{"formula": "Fe-Co-Pd compound FeCo3Pd", "sg": "P-1", "case": "P-1 order with 75% unlike pairs", "xc": "HSE12", "remark": "doubtful: it includes the strain energy of another functional's geometry", "energy per atom referenced to the Cm atomic arrangement [meV per atom]": 20.80}
{"formula": "Ge4 S3 Se1", "sg": "Pm", "case": "Pm order with 50% unlike pairs", "xc": "rev-vdW-DF2", "energy per atom referenced to the Cm atomic arrangement [meV per atom]": -1.585}